Compound	Space group	Method	Energy of mixing from ZnGaSnSb3 and ZnGaSnBi3 in the Imm2 structure [meV/atom]
Bi₂SnGaZnSb	Imm2, #44	HSE06 hybrid DFT	-2.467